First-principles data

Crystal & Symmetry & Case & Method & Remark & Result \\
\hline
A-site-ordered perovskite Mn4Cu3DyO12 & - & - & r2SCAN+U & - & R(450 nm) 28 %; R(550 nm) 22 %; R(633 nm) 24 %; R(650 nm) 25 % \\
CsCa(NO$_{2}$)$_{3}$ & R3, no. 146 & conduction-band electrons & HSE06+SOC & The electrons are so heavy that they may hop rather than move in bands, which the calculation assumes & thermoelectric power (TEP) at 900 K with doping of 1e+18 per cubic centimetre -849 μV/K; thermoelectric power (TEP) at 900 K with doping of 1e+19 per cubic centimetre -651 μV/K; thermoelectric power (TEP) at 900 K with doping of 1e+20 per cubic centimetre -452 μV/K; thermoelectric power (TEP) at 900 K with doping of 1e+21 per cubic centimetre -254 μV/K \\
Ba$_{2}$ZnGa$_{4}$Al$_{3}$ & P$\bar{4}$m2, no. 115 & - & DFT (r2SCAN) & - & (1/ρ)(dρ/dT) at 300 K 0.36 % per K; volume resistivity at 77 K 5.1 μΩ cm; 8 nm wire resistivity at 300 K along the best of three axes 51 μΩ cm; 300 K current-weighted mean free path of conduction electrons 8.4 nm; Drude relaxation time at 300 K 11 fs; electronic thermal conductivity from the Wiedemann–Franz law at 300 K 25 W/(m·K) \\
Na$_{3}$U$_{4}$O$_{12}$ & R$\bar{3}$, no. 148 & - & r2SCAN+U & - & average volume of sodium atoms by Bader partitioning 8.6 Å^3; average volume of uranium atoms by Bader partitioning 15.4 Å^3; average volume of oxygen atoms by Bader partitioning 15.9 Å^3 \\
LiSrGa & I4/mmm & - & DFT (r2SCAN) & - & E$_{f}$ -0.4 eV/atom \\
La2Pa2Se7 & Imm2 & - & r2SCAN+rVV10 & - & net magnetization 0.2 Bohr magnetons per atom \\
La$_{2}$Zn$_{2}$PSbO$_{2}$ & P4mm, no. 99 & under uniaxial strain of -1.5% in the [100] direction & DFT (r2SCAN) & - & volume 20 Å³/atom \\
Ba$_{2}$LaRu$_{0.5}$Bi$_{0.5}$O$_{6}$ & P$\bar{1}$, no. 2 & random substitutional alloy & DFT (r2SCAN) & - & average nearest-neighbor distance d(Ru–O) 1.97 Å; average nearest-neighbor distance d(Bi–O) 2.10 Å \\
BaTi$_{2}$SnO$_{6}$ & P4/mmm, no. 123 & - & DFT-PBEsol & - & volume 12 Å³/atom \\
Na$_{2}$CuMnO$_{4}$ & P2/m, no. 10 & - & r2SCAN+SOC & - & MAE/V 1.04 MJ/m³; magnetocrystalline anisotropy energy 0.57 meV per magnetic atom \\
HfPdZn & Cmcm, no. 63 & - & DFT (r2SCAN) & - & shear modulus 53.4 GPa; modulus of elasticity 143 GPa; Poisson coefficient 0.34; mass per unit volume 11.5 g/cm3; bulk modulus B 152 GPa; universal elastic anisotropy (A$_{U}$) 0.68 \\
ScTaO4 & C2/c & - & DFT (r2SCAN) & - & average Bader charge of Sc 2.17 e; average Bader charge of Ta 2.98 e; average Bader charge of O -1.29 e \\
AgVF$_{6}$ & C2/m, no. 12 & - & DFT-PBEsol & doubtful & average electron effective mass 2.96 m0 \\
RbTl2UBr6 & R3 & - & r2SCAN+U & - & magnetic moment on the uranium atom 2.79 Bohr magnetons \\
Sc$_{3}$Ag$_{2}$Cu & P$\bar{3}$m1, no. 164 & - & MACE-MPA-0 (machine-learned potential) & - & elastic stiffness c44 30.05 GPa; Poisson's ratio (Hill) 0.301; v$_{L}$ (polycrystal) 4.475 km/s; transverse elastic wave velocity in the polycrystal 2.388 km/s; θ$_{D}$ from elastic constants 295.5 K \\
Ag6SnBi & Pmm2 & 119Sn Mössbauer spectrum & DFT (r2SCAN) & - & Sn Mössbauer isomer shift with respect to CaSnO$_{3}$ or SnO$_{2}$ 2.13 mm/s; quadrupolar splitting for Sn -0.09 mm/s; electric field gradient (EFG) V$_{zz}$ at tin nuclei 1.05 ×10²¹ V/m²; quadrupole asymmetry parameter for tin 0.16 \\